According to DFT-PBE, CsGaF4 (I-4m2, #119) has a unit cell volume (Z = 2) of 262.0 Å³ and a volume per atom of 21.83 Å³.